r2SCAN shifted to the HSE06 gap gives A-type holmium sesquioxide a refractive index at long wavelengths of 1.98, an electronic permittivity of 3.93, a refractive index at 589 nm of 2.01, a birefringence at long wavelengths of 0.039, a birefringence at 589 nm of 0.039 and a Abbe number of 46. In the lab, Ho2O3 (C, Ia-3) shows a refractive index of 1.963 (at 589 nm). In the lab, Ho2O3 (Ia-3) shows an electronic permittivity of 3.56 (optical region, evaporated thin film). r2SCAN shifted to the HSE06 gap gives CuMgP (space group #186) a refractive index at long wavelengths of 3.55, an electronic permittivity of 12.6, a refractive index at 589 nm of 4.17, a birefringence at long wavelengths of 0.114, a birefringence at 589 nm of 0.404 and an onset of direct absorption at 1 per μm of 1.37 eV. r2SCAN shifted to the HSE06 gap gives zeta-divanadium pentoxide a refractive index at long wavelengths of 2.27, an electronic permittivity of 5.14, a refractive index at 589 nm of 2.39, a birefringence at long wavelengths of 0.109, a birefringence at 589 nm of 0.113 and a Abbe number of 13. Experiment gives V2O5 (Pmmn) a refractive index of 2.42 and an electronic permittivity of 4. r2SCAN+rVV10 shifted to the HSE06 gap predicts that PuAg2CaCl8 (space group #10) has a refractive index at long wavelengths of 2.25, an electronic permittivity of 5.07, a refractive index at 589 nm of 1.96, a birefringence at long wavelengths of 0.497, a birefringence at 589 nm of 1.487 and an onset of direct absorption at 1 per μm of 1.16 eV. r2SCAN shifted to the HSE06 gap gives Ba2SrRhO6 (space group Fm-3m) a refractive index at long wavelengths of 2.56, an electronic permittivity of 6.56, a refractive index at 589 nm of 3.05, an onset of direct absorption at 1 per μm of 1.76 eV, a calculated onset above band gap of 0.54 eV and an onset of direct absorption at 10 per μm of 1.86 eV. r2SCAN+rVV10 shifted to the HSE06 gap predicts that C11H24N2O4 (space group #1) has a refractive index at long wavelengths of 1.58, an electronic permittivity of 2.48, a refractive index at 589 nm of 1.59, a birefringence at long wavelengths of 0.091, a birefringence at 589 nm of 0.097 and a Abbe number of 69. r2SCAN+rVV10 shifted to the HSE06 gap gives C11H17N3O4S (space group #2) a refractive index at long wavelengths of 1.82, an electronic permittivity of 3.30, a refractive index at 589 nm of 1.91, a birefringence at long wavelengths of 0.526, a birefringence at 589 nm of 0.699 and an onset of direct absorption at 1 per μm of 3.45 eV. r2SCAN+U shifted to the HSE06 gap gives Cr2Ba2CsF11 (space group #139) a refractive index at long wavelengths of 1.50, an electronic permittivity of 2.26, a refractive index at 589 nm of 1.51, a birefringence at long wavelengths of 0.006, a birefringence at 589 nm of 0.006 and a Abbe number of 79. r2SCAN shifted to the HSE06 gap gives RaPbZrTiO6 (space group P4mm) a refractive index at long wavelengths of 2.20, an electronic permittivity of 4.85, a refractive index at 589 nm of 2.26, a birefringence at long wavelengths of 0.004, a birefringence at 589 nm of 0.010 and a Abbe number of 27. r2SCAN+rVV10 shifted to the HSE06 gap gives Tl2NpI2Cl4 (space group C2/m) a refractive index at long wavelengths of 2.06, an electronic permittivity of 4.24, a refractive index at 589 nm of 2.15, a birefringence at long wavelengths of 0.041, a birefringence at 589 nm of 0.055 and an onset of direct absorption at 1 per μm of 2.72 eV. r2SCAN+rVV10 shifted to the HSE06 gap gives SbAsO4 (space group #11) a refractive index at long wavelengths of 1.96, an electronic permittivity of 3.83, a refractive index at 589 nm of 2.01, a birefringence at long wavelengths of 0.160, a birefringence at 589 nm of 0.184 and a Abbe number of 27. r2SCAN+rVV10 shifted to the HSE06 gap predicts that AlPSe2S2 (space group #1) has a refractive index at long wavelengths of 2.39, an electronic permittivity of 5.69, a refractive index at 589 nm of 2.51, a birefringence at long wavelengths of 0.086, a birefringence at 589 nm of 0.096 and a Abbe number of 15. r2SCAN+rVV10 shifted to the HSE06 gap predicts that Bi2MgCaBa (space group #36) has a refractive index at long wavelengths of 3.28, an electronic permittivity of 10.8, a refractive index at 589 nm of 4.47, a birefringence at long wavelengths of 0.079, a birefringence at 589 nm of 0.508 and an onset of direct absorption at 1 per μm of 1.27 eV. r2SCAN+rVV10 shifted to the HSE06 gap predicts that BaTe2F10 (space group #15) has a refractive index at long wavelengths of 1.64, an electronic permittivity of 2.69, a refractive index at 589 nm of 1.66, a birefringence at long wavelengths of 0.080, a birefringence at 589 nm of 0.086 and a Abbe number of 49. r2SCAN shifted to the HSE06 gap predicts that IrAgSr2O6 (space group #2) has a refractive index at long wavelengths of 3.04, an electronic permittivity of 9.27, a refractive index at 589 nm of 2.67, a birefringence at long wavelengths of 0.837, a birefringence at 589 nm of 0.209 and an onset of direct absorption at 1 per μm of 1.59 eV. r2SCAN+rVV10 shifted to the HSE06 gap gives PtSnN4H12Cl6 (space group #64) a refractive index at long wavelengths of 1.74, an electronic permittivity of 3.04, a refractive index at 589 nm of 1.77, a birefringence at long wavelengths of 0.013, a birefringence at 589 nm of 0.018 and a Abbe number of 33.